Simulation summary

With r2SCAN + SOC, we obtain for NbNiTe5 (space group Cmcm) (remark: The undoped crystal's own electrons and holes change the coefficient by 10 μV/K or more up to 10²¹ per cm³ at 300 K, up to 10²¹ at 600 K and up to 10²¹ at 900 K, and the second set's often at heavier doping and lower temperature too. Those values, of which some even have their sign reversed, hang on the overlap, and on giving electrons and holes the same relaxation time. r2SCAN can close a real gap. HSE06 gives these bands no gap) a σcc/τ at zero doping and T = 300 K of 120 ×10¹⁸ per Ω m s, a σcc/τ at zero doping and T = 600 K of 110 ×10¹⁸ per Ω m s and a σcc/τ at zero doping and T = 900 K of 120 ×10¹⁸ per Ω m s.